Simulation summary

RuCs$_2$Br$_2$Cl$_4$ (I4/mmm) was studied in r2SCAN+rVV10, where its distance to the next valence band of its spin equals 0.48 eV. Within r2SCAN+rVV10, NiTlSbS$_3$ (P2$_1$/m) is found to have a distance to the next valence band of its spin of 0.27 eV. Within DFT-r2SCAN, RuAlSrO$_6$ (P312) is found to have a distance to the next valence band of its spin of 0.94 eV. Within DFT-r2SCAN, OsCs$_2$H$_7$ (C2/c) is found to have a distance to the next valence band of its spin of 0.03 eV. RuCoBaO$_6$ (P312) was studied in r2SCAN+U, where its distance to the next valence band of its spin equals 0.17 eV. Li5CrBr4Cl4 (Cmmm) was studied in r2SCAN+U, where its distance to the next valence band of its spin equals 0.14 eV.